Compound; Symmetry; Case; Theory; Remark; Result
La2Pt4Sn3Bi; P-4m2; -; r²SCAN; -; "width of the hyperbolic region 0.00 eV; ⟨ε2^inter⟩ (800–2500 nm) 32"
Ho2 O14 S2 Te2 Zn1; P-1; -; r²SCAN; -; "phonon contribution to the Helmholtz free energy (T = 50 K) 79 meV per atom; phonon contribution to the Helmholtz free energy (T = 100 K) 77 meV per atom; phonon contribution to the Helmholtz free energy (T = 200 K) 66 meV per atom; phonon contribution to the Helmholtz free energy (T = 298 K) 49 meV per atom; phonon contribution to the Helmholtz free energy (T = 600 K) -39 meV per atom; phonon contribution to the Helmholtz free energy (T = 1000 K) -207 meV per atom"
B1 Dy3 O9 W1; P6_3; for T = 300 K; r²SCAN; -; "phonon thermal conductivity (κph) 2.7 W/mK; phonon thermal conductivity of the isotopically pure crystal 2.7 W/mK; κ_lat (grain size 100 nm) 2.0 W/mK; thermal diffusivity due to phonons 1.0 mm²/s; CV 2.55 MJ/(m³ K); mode-heat-capacity-weighted average anharmonic linewidth as a percentage of frequency 2.6"
Ca1 Ga2 Ni3; P6/mmm; -; r²SCAN; -; "TCR at 300 K 0.36 % per K; electrical resistivity at 77 K 1.9 μΩ cm; resistivity of a 8 nm nanowire along the most favorable of the three axes at 300 K 8.5 μΩ cm; electronic mean free path λ at T = 300 K weighted by contribution to the current 13 nm; Drude scattering time τ at 300 K 19 fs; carrier thermal conductivity at 300 K according to the Wiedemann–Franz law 67 W/mK"
Br6 In1 Sc1; Fm-3m; -; GGA-PBEsol; -; average electron effective mass 0.22 mₑ
Zr2BiSb2; P4/mbm; -; r²SCAN; -; "real part of the dielectric function at 633 nm 4.4; imaginary permittivity ε″ at 633 nm 20"
(10-11) In2 N2 Nb1 Ti3 surface; P3m1; -; r²SCAN; -; specific surface energy 1.64 J m-2
La2Hf2O7; Cmc21; holes; HSE06 + SOC; The holes are so heavy that they may hop rather than move in bands, which the calculation assumes; "thermopower S with 1e+18 carriers/cm³ at 300 K 706 μV/K; thermopower S with 1e+19 carriers/cm³ at 300 K 508 μV/K; thermopower S with 1e+20 carriers/cm³ at 300 K 314 μV/K; thermopower S with 1e+21 carriers/cm³ at 300 K 150 μV/K"
trigonal Ti2O(0001) on trigonal Ge2Sb2Te5(0001); -; -; r2SCAN+rVV10; -; "minimum distance across the interface d_min 2.69 angstrom; interfacial dipole 0.64 eV"
monoclinic Ni3Sn4(100) on orthorhombic InPO4(001); -; -; r2SCAN+rVV10; -; minimum distance across the interface d_min 1.87 angstrom
Be1 Cs1 Se3 V1; Cmcm; -; r2SCAN+rVV10; -; "energy above hull (E_hull) 25 meV per atom; cohesion energy 4.07 eV per atom; density 4.85 g/cm³"
Ge1 Pd2 Rh1; Fmmm; -; r²SCAN; -; "mean Bader charge on palladium atoms -0.20 e; mean Bader charge on rhodium atoms -0.18 e; mean Bader charge on germanium atoms 0.57 e"